We ran r2SCAN on Cr2WV (#123) and found that its V atomic magnetic moment μ(V) is -1.05 μB, its W atomic magnetic moment μ(W) is -0.39 μB and its Cr atomic magnetic moment μ(Cr) is 1.15 μB.
When C8H8Cl2CoN2S2 (#15) is calculated with r2SCAN+rVV10, the Co atomic magnetic moment μ(Co) is 2.38 μB, the S atomic magnetic moment μ(S) is 0.03 μB and the Cl atomic magnetic moment μ(Cl) is 0.08 μB.
We ran r2SCAN on Eu(OH)2·H2O (#11) and found that its Eu atomic magnetic moment μ(Eu) is 6.76 μB.
When Pa2K2Te5 (#64) is calculated with r2SCAN+rVV10, the Pa atomic magnetic moment μ(Pa) is 0.98 μB.
When Sn3CoTe (#4) is calculated with r2SCAN+rVV10, the Co atomic magnetic moment μ(Co) is 0.08 μB.
We ran r2SCAN on TiVFeRu (P4mm) and found that its Ti atomic magnetic moment μ(Ti) is -0.34 μB, its V atomic magnetic moment μ(V) is -0.66 μB, its Fe atomic magnetic moment μ(Fe) is 1.98 μB and its Ru atomic magnetic moment μ(Ru) is 0.16 μB.
When Eu2Sr2BaCl10 (#139) is calculated with r2SCAN+rVV10, the Eu atomic magnetic moment μ(Eu) is 6.90 μB.
We ran r2SCAN on CuAg2F5 (#55) and found that its Ag atomic magnetic moment μ(Ag) is 0.21 μB and its Cu atomic magnetic moment μ(Cu) is 0.97 μB.
When Co7Cr (#187) is calculated with r2SCAN, the Cr atomic magnetic moment μ(Cr) is -2.82 μB.
When La5Sn2Bi (I4/mcm) is calculated with r2SCAN, the Sn atomic magnetic moment μ(Sn) is -0.07 μB and the Bi atomic magnetic moment μ(Bi) is -0.04 μB.
We ran r2SCAN+U+rVV10 on VPuCsCl6 (#149) and found that its Pu atomic magnetic moment μ(Pu) is 4.69 μB and its V atomic magnetic moment μ(V) is -2.49 μB.
We ran r2SCAN+rVV10 on MnLaSb3 (#57) and found that its Mn atomic magnetic moment μ(Mn) is 3.64 μB.
When EuI3O9 (#14) is calculated with r2SCAN, the Eu atomic magnetic moment μ(Eu) is 5.98 μB.
We ran r2SCAN on YbNbP2O8 (#12) and found that its Yb atomic magnetic moment μ(Yb) is -0.39 μB and its Nb atomic magnetic moment μ(Nb) is 0.67 μB.
When Mn5MoV6 (#71) is calculated with r2SCAN, the Mo atomic magnetic moment μ(Mo) is 0.74 μB.
We ran r2SCAN+rVV10 on ReHgF6 (#2) and found that its Hg atomic magnetic moment μ(Hg) is -0.22 μB and its Re atomic magnetic moment μ(Re) is 0.70 μB.
We ran r2SCAN on Nb2CrPd9 (P4/mmm) and found that its Nb atomic magnetic moment μ(Nb) is 0.11 μB and its Cr atomic magnetic moment μ(Cr) is 3.68 μB.
We ran r2SCAN on V2SnO6 (#12) and found that its V atomic magnetic moment μ(V) is 0.76 μB.
When Sr4BiTe3 (Pm-3m) is calculated with r2SCAN+rVV10, the Bi atomic magnetic moment μ(Bi) is 0.06 μB.
When RuCdRbBr6 (#5) is calculated with r2SCAN+rVV10, the Ru atomic magnetic moment μ(Ru) is 0.77 μB.
We ran r2SCAN+U+rVV10 on VNp2Cl8 (#12) and found that its Np atomic magnetic moment μ(Np) is 3.66 μB and its V atomic magnetic moment μ(V) is -2.49 μB.
We ran r2SCAN+rVV10 on RhRb4TeCl12 (#123) and found that its Rh atomic magnetic moment μ(Rh) is 0.43 μB.
When MnPb2NaCl8 (#10) is calculated with r2SCAN+U+rVV10, the Pb atomic magnetic moment μ(Pb) is -0.04 μB and the Mn atomic magnetic moment μ(Mn) is 4.19 μB.
We ran r2SCAN on Ni12VSc3 (#123) and found that its V atomic magnetic moment μ(V) is -0.07 μB.